First-principles data

HSE06 with independent particles, at long wavelengths predicts that MnO2 (#87) has a HSE06 independent-particle birefringence in the long-wavelength limit of 0.158 and a n(0) (HSE06, IPA) of 2.37. In experiments on MnO2 (phase not stated), the refractive index is 2.4.
HSE06 with independent particles, at long wavelengths predicts that Cu2SiS3 (Cmc21) has a HSE06 independent-particle birefringence in the long-wavelength limit of 0.079 and a n(0) (HSE06, IPA) of 2.53.